First-principles data

crystal & space group & method & unit cell volume [Å³] & number of formula units Z \\
\hline
Ca2Mg4AsP3 & P-3m1 & r2SCAN+rVV10 & 436.0 & 2 \\